Computed values

Crystal  Space group  Functional  Result
CdGeSeBr2  Cmcm  r2SCAN meta-GGA  unit cell volume (Z = 4) 602.4 Å³
Sc2YN3  P21/m  r2SCAN meta-GGA  volume of the conventional unit cell (Z = 2) 150.5 Å³